Computed values

Formula  Space group  Theory  Elastic constant C11 [GPa]  Elastic constant C12 [GPa]  Elastic constant C13 [GPa]  Elastic constant C22 [GPa]  Elastic constant C23 [GPa]  Elastic constant C33 [GPa]
La2InSe  Cmcm  r2SCAN+rVV10  73.5  38.7  58.7  133  28.3  95.4